SevenNet-l3i5 (machine-learned potential) predicts that VFeCoNi (Pmmm) (remark: without LO-TO splitting) has a maximum zone-center phonon frequency (no LO-TO splitting) of 272 cm⁻¹. r²SCAN+D3(BJ)+SOC gives a neutral Zr vacancy (site 1 of 5) in Hf2Zr5C3N4 (Cm) (42-atom cell) an electronic DOS in a window of about ±0.4 eV centered on the Fermi energy of 0.215 states/eV per atom. HSE06+D3 predicts that cubic CsPbCl₃ (Pm3̄m, no. 221) has a length of lattice vector a of 5.627 Å. When CsPbCl3 (Pm-3m) is measured, a = 5.605 Å (perovskite, high-temperature form, above 47 C). r²SCAN+rVV10 predicts that In2 Si1 Te1 (I4̄2d, no. 122) (at 300 kelvin) has a frequency at 50% cumulative lattice thermal conductivity of 34 cm⁻¹ and a frequency at 90% cumulative lattice thermal conductivity of 73 cm⁻¹. r²SCAN+rVV10 gives aluminum fluoride (011̄2) on a magnesium fluoride (100) substrate a work of separation (WoS) of 1.26 J m⁻², a smallest cross-interface atomic separation of 1.78 Å and a dipole potential step across the interface of 1.96 eV. r2SCAN gives Hf3 N2 Sc1 (P3̄m1, no. 164) a ρλ product along the least favorable axis of 16.5 ×10⁻¹⁶ Ω m². r2SCAN predicts that As1 Ir2 La1 Sn1 (P4/nmm, no. 129) has a bare conduction-electron plasma energy Ep of 3.54 eV, a smallest principal value of unscreened ħω_p of 2.50 eV, an energy of the lowest-lying plasmon of 16.39 eV, a solar absorptance αs (opaque) of 49 %, a fraction of daylight transmitted by a 10-nm-thick film of 34 % and a width of the hyperbolic region of 0.00 eV. r2SCAN gives Ag3TcI2F6 (P-1) a Tc atomic magnetic moment μ(Tc) of 1.44 μ_B. r2SCAN gives In1 N7 P4 (Pmn2₁, no. 31) a root-mean-square displacement of indium atoms along a at 298 K of 0.102 Å, an rms displacement of In along the b axis at 298 K of 0.148 Å, an rms thermal displacement of In atoms parallel to c at 298 K of 0.127 Å, a root-mean-square displacement of phosphorus atoms along a at 298 K of 0.054 Å, an rms displacement of P along the b axis at 298 K of 0.055 Å and an rms thermal displacement of P atoms parallel to c at 298 K of 0.053 Å. HSE06+BSE predicts that Mg2SnS4 (I-42m) (+2.4% biaxial strain in the (100) plane) has an exciton binding energy (lowest direct state) of 0.666 eV, an energy of the first bright exciton of 2.994 eV and a n(589 nm) with excitonic effects of 2.331. r²SCAN with HSE06 band edges predicts that N on S's site in CuAlSeS (I212121) (remark: further charges may be stable) has an unpaired electron count at charge 0 of 1 and an unpaired electron count at charge -1 of 0.00. r2SCAN predicts that Be2SnSiAs4 (I-4) has a mean Bader effective charge QB of Be of 1.57 e, a mean Bader effective charge QB of Sn of 0.81 e, a mean Bader effective charge QB of Si of 1.22 e and a mean Bader effective charge QB of As of -1.29 e. r²SCAN+U gives cubic CsMnF3 (Pm-3m) (at 300 K) a phonon thermal conductivity of 3.0 W m⁻¹ K⁻¹, a lattice thermal conductivity without isotope scattering of 3.0 W m⁻¹ K⁻¹, a lattice thermal conductivity κL for 100 nm grains of 2.5 W m⁻¹ K⁻¹, a phononic thermal diffusivity of 1.3 mm²/s, a constant-volume volumetric heat capacity ρc_v of 2.35 MJ/(m³ K) and a heat-capacity-weighted phonon–phonon linewidth in per cent of frequency of 3.8. r²SCAN+D3(BJ) predicts that Br10 Cs1 P2 Rb3 (Pmm2, no. 25) (under an applied pressure of 1 GPa) has a volume of 33 Å³/atom. r²SCAN+SOC predicts that electrons as charge carriers in Al1 Sb1 Te1 Zn1 (R3m, no. 160) has a Seebeck coefficient α for a doping density of 1e+18/cm³ at 900 K of -623 μV K⁻¹, a Seebeck coefficient α for a doping density of 1e+19/cm³ at 900 K of -434 μV K⁻¹, a Seebeck coefficient α for a doping density of 1e+20/cm³ at 900 K of -281 μV K⁻¹ and a Seebeck coefficient α for a doping density of 1e+21/cm³ at 900 K of -147 μV K⁻¹. HSE06+SOC predicts that valence-band holes in zircon-type CeSiO₄ has a (S²σ/τ)_max at T = 300 K of 35 ×10¹⁰ W/(m K² s), a (S²σ/τ)_max at T = 600 K of 64 ×10¹⁰ W/(m K² s) and a (S²σ/τ)_max at T = 900 K of 81 ×10¹⁰ W/(m K² s). r²SCAN with HSE06 band edges gives a Hf interstitial (Hfᵢ) in Hf2 N2 S1 (P3̄m1, no. 164) (remark: further charges may be stable) a spectral width of the emission at T = 300 K (e⁻ capture, initial q = +3) of 0.36 eV. r²SCAN+rVV10 predicts that cotunnite-type BaI₂ has a principal component of the electric field gradient at the barium site of -4.32 ×10²¹ V/m², an electric field gradient asymmetry η at the barium nucleus of 0.79, a Ba quadrupolar coupling magnitude of 24.7 MHz and a highest ν_NQR(Ba) of 13.6 MHz. GW (G₀W₀@HSE06) predicts that Cs1 H2 N1 (P2₁/m, no. 11) has a computed direct gap Eg,dir of 4.724 eV. r2SCAN gives MgPt3Ga3 (R-3) a volume of 16 Å³/atom. r²SCAN shifted to the HSE06 gap+SOC gives WTe2 (R3m) a computed E_onset − Eg of 0.06 eV, a direct absorption onset at α = 10 μm⁻¹ of 1.67 eV, a linear absorption coefficient (direct transitions, 589 nm) of 19 per μm and an ideal PCE at 0.5 μm absorber thickness (direct transitions only) of 31.0 %. PBEsol predicts that Co2 K1 P2 (I4/mmm, no. 139) (remark: without LO-TO splitting) has a maximum zone-center phonon frequency (no LO-TO splitting) of 404 cm⁻¹. r2SCAN gives P3 Ru5 Sc2 (Cmc2₁, no. 36) a Sc 3d orbital occupancy per atom of 1.9, a centre of gravity of the occupied Sc 3d states with respect to the Fermi energy of -2.46 eV, a Ru 4d orbital occupancy per atom of 7.4, a centre of gravity of the occupied Ru 4d states with respect to the Fermi energy of -2.76 eV, a P 3p orbital occupancy per atom of 3.4 and a centre of gravity of the occupied P 3p states with respect to the Fermi energy of -5.26 eV. r²SCAN+rVV10 gives Ag5Te3 (I4/mcm) a lightness in the CIE L*a*b* color space of 71, a color coordinate a* of -1, a CIE 1976 b* coordinate of -1 and a CIELAB chroma C* of 1. r2SCAN predicts that Ti2CSe (R3m) has a ρλ product along the least favorable axis of 61.3 ×10⁻¹⁶ Ω m². PBEsol gives weberite-type La₃TaO₇ ([010] axis strained uniaxially by -3%) (remark: without LO-TO splitting) a maximum zone-center phonon frequency (no LO-TO splitting) of 833 cm⁻¹. r2SCAN gives CrB2O6 (Ibam) a conduction-band effective mass of 5.90 m_e. r2SCAN gives Ba2Ag4ZnGa3 (P-4m2) a lightness in the CIE L*a*b* color space of 86, a color coordinate a* of -3, a CIE 1976 b* coordinate of 3 and a CIELAB chroma C* of 4. HSE06+SOC gives electrons in elpasolite Cs2LiYCl6 (Fm-3m) a Seebeck coefficient α for a doping density of 1e+18/cm³ at 300 K of -635 μV K⁻¹, a Seebeck coefficient α for a doping density of 1e+19/cm³ at 300 K of -437 μV K⁻¹, a Seebeck coefficient α for a doping density of 1e+20/cm³ at 300 K of -248 μV K⁻¹ and a Seebeck coefficient α for a doping density of 1e+21/cm³ at 300 K of -99 μV K⁻¹. HSE06 predicts that Cl6 Pu1 Tl2 (C2/m, no. 12) has a computed band gap of 2.4 eV. r²SCAN shifted to the HSE06 gap gives O9 Rb1 S2 V1 (P2₁2₁2₁, no. 19) a direct absorption onset at α = 1 μm⁻¹ of 3.22 eV, a computed E_onset − Eg of 0.01 eV, a direct absorption onset at α = 10 μm⁻¹ of 3.62 eV, a linear absorption coefficient (direct transitions, 589 nm) of 0.00 per μm and an ideal PCE at 0.5 μm absorber thickness (direct transitions only) of 2.6 %. HSE06 gives Ag1 Cd1 Y2 (P4/mmm, no. 123) (ε_biax = -2.4% in the (001) plane) a volume of 25 Å³/atom.